compound & space group & system & theory & remark & result \\
\hline
YAlO3 & Pnma & - & r2SCAN0 & - & calculated band-gap energy 8.66 eV \\
IrO$_{2}$ (110)/single-layer WSSe (Se side down) junction & - & - & r2SCAN+rVV10 & - & unrelaxed work of separation W$_{sep}$ 0.627 J/m^2; sheet-to-surface distance 2.17 Å; contact work function 6.06 eV; sheet-induced vacuum level shift -0.191 eV \\
RbInCrCl$_{6}$ & C2, no. 5 & - & r2SCAN+U+rVV10 & - & chromium 3d band centre (filled states only, valence band top at zero) -1.93 eV; Cl 3p electron count per atom (filled states) 5.5; chlorine 3p band centre (filled states only, valence band top at zero) -3.66 eV \\
BiOI/BiTeCl heterobilayer & - & - & r2SCAN+rVV10 & - & E$_{b}$ 9.80 meV Å⁻²; separation between the two sheets 3.48 Å \\
In$_{7}$AlP$_{8}$ & Amm2, no. 38 & - & PET-MAD-S 1.6 (machine-learned potential) & - & arithmetic mean of the Voigt and Reuss shear moduli 31.73 GPa; Young's modulus E in the Hill approximation 82.03 GPa; ν$_{VRH}$ 0.293; empirical-model Hv 4.791 GPa; longitudinal sound velocity v$_{l}$ (polycrystalline) 4.917 km s⁻¹; speed of sound (shear waves, polycrystal) 2.662 km s⁻¹ \\
Mg$_{3}$CuZn$_{2}$ & Cmmm, no. 65 & - & r2SCAN meta-GGA & - & V$_{zz}$(Cu) -0.95 ×10²¹ V/m²; Cu quadrupolar asymmetry parameter η$_{Q}$ 0.45; unsigned quadrupole coupling constant (QCC) of Cu 5.05 MHz; highest Cu NQR frequency 2.61 MHz \\
YAu$_{2}$Zn$_{3}$ & P6/mmm, no. 191 & - & r2SCAN meta-GGA & - & Y 4d PDOS at E$_{F}$ (states/eV/Y atom) 1.11; Au 5d PDOS at E$_{F}$ (states/eV/Au atom) 0.072; Zn 3d PDOS at E$_{F}$ (states/eV/Zn atom) 0.007 \\
YCu$_{3}$P$_{2}$(001) slab & C2/m, no. 12 & film 6.3 angstroms in thickness & r2SCAN meta-GGA & - & work function 2.42 eV \\
TlAg$_{2}$GaSe$_{4}$ & I$\bar{4}$, no. 82 & - & r2SCAN+rVV10, harmonic & - & softest optical mode frequency at the Γ point (r2SCAN, negative for an unstable mode) 17 1/cm; highest zone-centre mode frequency from r²SCAN, neglecting LO–TO splitting 239 1/cm; softest cell-doubling zone-boundary phonon in r2SCAN (imaginary frequencies given as negative) 18 1/cm; r2SCAN most negative phonon frequency (0 if no imaginary modes) 0 1/cm; highest phonon frequency calculated with r2SCAN 248 1/cm; mean phonon wavenumber at the r²SCAN level 123 1/cm \\
Cu$_{2}$HgGeSe$_{3}$S & Cm, no. 8 & p-type carriers & r2SCAN + SOC & The undoped crystal's own electrons and holes change the coefficient by 10 μV/K or more up to 10¹⁹ per cm³ at 300 K, up to 10²⁰ at 600 K and up to 10²⁰ at 900 K, and the second set's often at heavier doping and lower temperature too. Those values, of which some even have their sign reversed, hang on the gap, and on giving electrons and holes the same relaxation time. r2SCAN usually makes a gap too narrow. HSE06 gives these bands a gap of 0.58 eV & Seebeck coefficient (1e+18 cm⁻³ doping, 300 K) -39 μV/K; Seebeck coefficient (1e+19 cm⁻³ doping, 300 K) 216 μV/K; Seebeck coefficient (1e+20 cm⁻³ doping, 300 K) 164 μV/K; Seebeck coefficient (1e+21 cm⁻³ doping, 300 K) 63 μV/K \\
Mg$_{2}$Zn$_{3}$S$_{5}$ & I$\bar{4}$m2, no. 119 & lattice fixed to that of Mg$_{2}$Zn$_{3}$Se$_{5}$ & DFT (PBEsol) & - & lowest Γ-point phonon frequency excluding acoustic modes (imaginary reported as negative) 57.28 1/cm; relative permittivity ε$_{r}$ (electronic contribution, averaged over directions) 5.336; isotropically averaged refractive index n(λ → ∞) 2.310; linear birefringence (e-ray index minus o-ray index) -0.037 \\
Pnma IrSi(011) on P-6m2 WC(10-10) & - & - & r2SCAN+rVV10 & - & interface separation energy 3.01 J/m^2; shortest interatomic distance across the interface 1.83 Å; contact potential difference Φ(film) − Φ(substrate) -0.633 eV \\
elpasolite-type (NH$_{4}$)$_{2}$NaFeF$_{6}$ & - & - & r2SCAN+U & - & V$_{zz}$(Na) 0.00 ×10²¹ V/m²; V$_{zz}$(Fe) 0.00 ×10²¹ V/m²; V$_{zz}$(N) 0.00 ×10²¹ V/m²; V$_{zz}$(H) 3.25 ×10²¹ V/m²; H quadrupolar asymmetry parameter η$_{Q}$ 0.00; unsigned quadrupole coupling constant (QCC) of H 0.225 MHz \\
CsKUBr$_{6}$ & F$\bar{4}$3m, no. 216 & - & DFT (PBEsol) & doubtful & electronic DOS in a window of about ±0.4 eV centered on the Fermi energy 0.834 states/eV per atom; spin polarisation in the vicinity of the Fermi level 99.75 % \\
SrMg$_{2}$Bi$_{2}$ & I4/mmm, no. 139 & -1% biaxial strain parallel to (001) & PBEsol+D3 & - & lowest Γ-point phonon frequency excluding acoustic modes (imaginary reported as negative) 63.32 1/cm \\
Rb$_{3}$Rh$_{2}$O$_{4}$ & Cmcm, no. 63 & - & r2SCAN meta-GGA & - & atomic volume 18.8 A^3/atom \\
Ca$_{3}$CoRhO$_{6}$ & P$\bar{1}$, no. 2 & - & r2SCAN+U & - & conduction-band effective mass at 47° from the normal to the (001) plane 11 mₑ; electron effective mass m$_{e}$* at 41° from c 26 mₑ \\
rhombohedral YOF (0001) covered by face-centered cubic Au (111) & - & - & r2SCAN+rVV10 with HSE06 band edges & this method failed a lab check: a barrier's change between two metals on one substrate & E$_{c}$ − E$_{F}$ at the interface 3.89 eV; E$_{F}$ − E$_{v}$ at the interface 2.77 eV \\
CuCrTiS$_{4}$ & P2, no. 3 & - & r2SCAN shifted to the HSE06 gap & - & refractive index at 589 nm in a direction 28° from the a axis 3.32; refractive index (589 nm, 34° from c) 3.77; n (E ∥ b, λ = 589 nm) 4.28 \\
Zr$_{3}$WN$_{6}$ & Cmc2$_{1}$, no. 36 & conduction electrons & HSE06 + SOC & - & Seebeck coefficient (1e+18 cm⁻³ doping, 900 K) -717 μV/K; Seebeck coefficient (1e+19 cm⁻³ doping, 900 K) -519 μV/K; Seebeck coefficient (1e+20 cm⁻³ doping, 900 K) -323 μV/K; Seebeck coefficient (1e+21 cm⁻³ doping, 900 K) -144 μV/K \\
TiRuAs & Pnma, no. 62 & - & r2SCAN meta-GGA & - & unscreened plasma frequency 2.60 eV; r.m.s. Fermi speed 2.25 ×10⁵ m/s; λ × ρ$_{0}$ 17.5 ×10⁻¹⁶ Ω m²; smallest intraband plasma frequency 2.25 eV; largest principal value of ω$_{p}$ 3.05 eV; best-axis ρλ 13.3 ×10⁻¹⁶ Ω m² \\
La$_{3}$Ga$_{4}$Ge$_{4}$ & Immm, no. 71 & - & r2SCAN meta-GGA & - & real part ε$_{1}$ of the complex permittivity for 633 nm light -6.7; ε″(633 nm) 20 \\
C$_{9}$H$_{10}$N$_{4}$O$_{2}$S & P$\bar{1}$, no. 2 & - & r2SCAN+rVV10 & - & V$_{zz}$(S) 20.9 ×10²¹ V/m²; S quadrupolar asymmetry parameter η$_{Q}$ 0.61; unsigned quadrupole coupling constant (QCC) of S 35.1 MHz; highest S NQR frequency 18.6 MHz \\
Mn$_{2}$WGa & Fm$\bar{3}$m, no. 225 & - & r2SCAN meta-GGA & - & ħω_p (intraband, unscreened) 3.57 eV; ħω of the lowest plasmon 19.74 eV; total solar absorptance of an opaque surface 50 %; visible light transmittance of a 10 nm film 24 %; mean interband ε″ (800–2500 nm) 22 \\